Calculated properties

## Sr2Pt2Al in Immm
r2SCAN results
energy above the convex hull: 28 meV/atom
cohesive energy: 4.65 eV atom⁻¹
density of states at the Fermi energy: 0.38 per eV per atom
Sommerfeld constant without mass enhancement: 4.50 mJ/(mol K²)
ρ: 8.23 g/cm^3
DFT+SOC formation energy: -0.915 eV atom⁻¹

## La3Rh in Pnma
r2SCAN results
energy above the convex hull: 2 meV/atom
cohesive energy: 4.78 eV atom⁻¹
density of states at the Fermi energy: 1.00 per eV per atom
Sommerfeld constant without mass enhancement: 9.40 mJ/(mol K²)
ρ: 6.81 g/cm^3

## SiBiP in Pc
r²SCAN+rVV10 results
energy above the convex hull: 38 meV/atom
cohesive energy: 3.71 eV atom⁻¹
density of states at the Fermi energy: 0.14 per eV per atom
Sommerfeld constant without mass enhancement: 0.96 mJ/(mol K²)
ρ: 5.97 g/cm^3
DFT+SOC formation energy: -0.066 eV atom⁻¹

## Ra3Np2N6 in I4/mmm
r2SCAN results
energy above the convex hull: 36 meV/atom
cohesive energy: 4.79 eV atom⁻¹
density of states at the Fermi energy: 0.56 per eV per atom
Sommerfeld constant without mass enhancement: 14.4 mJ/(mol K²)
ρ: 9.46 g/cm^3
DFT+SOC formation energy: -1.039 eV atom⁻¹

## Sc3GaN4 in Pmmm
PET-OMAD-S (machine-learned potential) results
lowest optical phonon frequency at Γ (imaginary shown as negative): 108.2 cm-1
linear CTE α_avg (300 K): 10.96 ppm/K
overall Grueneisen parameter (T = 300 K): 2.232
Cp(300 K): 157.04 J/(mol K)
entropy at 298.15 K: 138.16 J/(mol K)

## TiFeCoGe in F-43m, on the lattice of CrFeCoGe
PBEsol+DMFT results
Sommerfeld coefficient γ: 23.988 mJ/(mol K²)

## BaMgZnGa in R3m
r2SCAN results
energy above the convex hull: 94 meV/atom
cohesive energy: 2.26 eV atom⁻¹
density of states at the Fermi energy: 0.66 per eV per atom
Sommerfeld constant without mass enhancement: 6.20 mJ/(mol K²)
ρ: 4.42 g/cm^3

## Sr2Au3As in Fmmm
r2SCAN results
energy above the convex hull: 36 meV/atom
cohesive energy: 3.68 eV atom⁻¹
density of states at the Fermi energy: 0.31 per eV per atom
Sommerfeld constant without mass enhancement: 4.44 mJ/(mol K²)
ρ: 9.25 g/cm^3
DFT+SOC formation energy: -0.890 eV atom⁻¹

## TiSi3O8 in C2/m
r2SCAN results
lowest optical phonon frequency at Γ (imaginary shown as negative): 156.3 cm-1
linear CTE α_avg (300 K): 4.139 ppm/K
overall Grueneisen parameter (T = 300 K): 1.189
Cp(300 K): 181.9 J/(mol K)
entropy at 298.15 K: 117.83 J/(mol K)

## MoRh6Pt in P4/mmm
r2SCAN results
energy above the convex hull: 36 meV/atom
cohesive energy: 5.64 eV atom⁻¹
density of states at the Fermi energy: 1.03 per eV per atom
Sommerfeld constant without mass enhancement: 19.36 mJ/(mol K²)
ρ: 13.38 g/cm^3
DFT+SOC formation energy: -0.150 eV atom⁻¹

## Ca3Rh4Ga4 in I-43m
r2SCAN results
energy above the convex hull: 31 meV/atom
cohesive energy: 4.32 eV atom⁻¹
density of states at the Fermi energy: 0.30 per eV per atom
Sommerfeld constant without mass enhancement: 7.8 mJ/(mol K²)
ρ: 6.15 g/cm^3

## Ho2SeS2 in Immm
r²SCAN, quasi-harmonic to first order, at constant pressure, with the electrons' part, if any results
r2SCAN-calculated heat capacity Cp at room temperature: 117.5 J/(mol K)

## Co2PdSe4 in P1, Cm order
PBEsol+DMFT results
Sommerfeld coefficient γ: 12.572 mJ/(mol K²)

## SnSiO4 in P2/c
PBEsol results
lowest optical phonon frequency at Γ (imaginary shown as negative): 152.4 cm-1
direction-averaged optical dielectric constant: 4.160
linear CTE α_avg (300 K): 4.426 ppm/K
overall Grueneisen parameter (T = 300 K): 1.104
Cp(300 K): 100.20 J/(mol K)
entropy at 298.15 K: 78.84 J/(mol K)

## Sr2Ca2Ru4SiGe3 in I4mm
PBEsol+DMFT results
Sommerfeld coefficient γ: 10.38 mJ/(mol K²)

## Pd8ZnAl2 in C2/m
r2SCAN results
energy above the convex hull: 27 meV/atom
cohesive energy: 4.35 eV atom⁻¹
density of states at the Fermi energy: 0.34 per eV per atom
Sommerfeld constant without mass enhancement: 8.8 mJ/(mol K²)
ρ: 10.08 g/cm^3

## CeNi5Si2 in Immm
r2SCAN results
energy above the convex hull: 59 meV/atom
cohesive energy: 5.12 eV atom⁻¹
density of states at the Fermi energy: 0.76 per eV per atom
Sommerfeld constant without mass enhancement: 14.32 mJ/(mol K²)
ρ: 7.54 g/cm^3

## CaY4Cu5 in P4/mmm
r2SCAN results
energy above the convex hull: 40 meV/atom
cohesive energy: 3.98 eV atom⁻¹
density of states at the Fermi energy: 0.58 per eV per atom
Sommerfeld constant without mass enhancement: 13.7 mJ/(mol K²)
ρ: 5.63 g/cm^3

## NiGe2 in Fm-3m
PBEsol+DMFT results
Sommerfeld coefficient γ: 2.784 mJ/(mol K²)

## ZrCd3 in Pm-3m
r2SCAN results
energy above the convex hull: 0.0 meV/atom
cohesive energy: 2.36 eV atom⁻¹
density of states at the Fermi energy: 0.73 per eV per atom
Sommerfeld constant without mass enhancement: 6.88 mJ/(mol K²)
ρ: 8.42 g/cm^3

## Ca2PtIn in Amm2
r2SCAN results
energy above the convex hull: 104 meV/atom
cohesive energy: 3.78 eV atom⁻¹
density of states at the Fermi energy: 0.52 per eV per atom
Sommerfeld constant without mass enhancement: 4.88 mJ/(mol K²)
ρ: 6.05 g/cm^3
DFT+SOC formation energy: -0.698 eV atom⁻¹

## WTeO6 in R-3
r2SCAN results
constant-volume heat capacity at 50 K: 15.2 J/(mol K)
constant-volume heat capacity at 100 K: 52.0 J/(mol K)
constant-volume heat capacity at 200 K: 111.2 J/(mol K)
constant-volume heat capacity at 298 K: 144.0 J/(mol K)
constant-volume heat capacity at 600 K: 180.8 J/(mol K)
constant-volume heat capacity at 1000 K: 192.0 J/(mol K)

## Ta3Se2 in I4/mmm
r²SCAN+rVV10, quasi-harmonic to first order, at constant pressure, with the electrons' part, if any results
r2SCAN-calculated heat capacity Cp at room temperature: 121.5 J/(mol K)

## BiScSbO6 in P-31c
r2SCAN results
energy above the convex hull: 108 meV/atom
cohesive energy: 4.85 eV atom⁻¹
density of states at the Fermi energy: 0.30 per eV per atom
Sommerfeld constant without mass enhancement: 6.30 mJ/(mol K²)
ρ: 6.73 g/cm^3
DFT+SOC formation energy: -1.912 eV atom⁻¹

## Ta2Cr2AlC3 in P63/mmc, +0.5% biaxial strain in the (0001) plane
PBEsol+DMFT results
Sommerfeld coefficient γ: 19.680 mJ/(mol K²)

## GeTiO4 in P2/c
PBEsol results
lowest optical phonon frequency at Γ (imaginary shown as negative): 164.4 cm-1
linear CTE α_avg (300 K): 5.809 ppm/K
overall Grueneisen parameter (T = 300 K): 1.317
Cp(300 K): 109.02 J/(mol K)
entropy at 298.15 K: 88.56 J/(mol K)

## Ag5AlS4 in I-4
PET-MAD, harmonic, on a structure that the potential relaxed and DFT didn't results
upper-to-lower edge frequency ratio of the lowest phonon band gap (machine-learning potential, 1 if no gap): 1.08
zero-point energy from a machine-learned potential: 30.7 meV/atom
harmonic lattice entropy at 298 K from ML force field phonons: 392 J/(mol K)

## ZrTa2C in Cmmm
r2SCAN results
energy above the convex hull: 67 meV/atom
cohesive energy: 7.78 eV atom⁻¹
density of states at the Fermi energy: 0.55 per eV per atom
Sommerfeld constant without mass enhancement: 5.16 mJ/(mol K²)
ρ: 11.87 g/cm^3
DFT+SOC formation energy: -0.481 eV atom⁻¹

## Pb2Be4O7 in P63mc
r²SCAN, harmonic results
upper edge divided by lower edge of the lowest-frequency gap in the r2SCAN phonon spectrum (set to 1 without a gap): 1.05
DFT-r2SCAN zero point energy: 86.2 meV/atom
r²SCAN-calculated S_vib at 298 K: 207 J/(mol K)

## TaPd in P4/nmm, (100) surface, 4.9 Å film
PBEsol+DMFT results
Sommerfeld coefficient γ: 3.500 mJ/(mol K²)

## CrFeP in P21/m
r2SCAN results
energy above the convex hull: 49 meV/atom
cohesive energy: 4.31 eV atom⁻¹
density of states at the Fermi energy: 0.41 per eV per atom
Sommerfeld constant without mass enhancement: 2.85 mJ/(mol K²)
ρ: 6.58 g/cm^3

## LaNiCu in C2/m
r2SCAN results
energy above the convex hull: 15 meV/atom
cohesive energy: 4.38 eV atom⁻¹
density of states at the Fermi energy: 0.73 per eV per atom
Sommerfeld constant without mass enhancement: 5.19 mJ/(mol K²)
ρ: 7.60 g/cm^3